First-principles data

According to DFT-PBE, PdMgLa [P-62m] has a net moment of 0.00 μB/formula unit.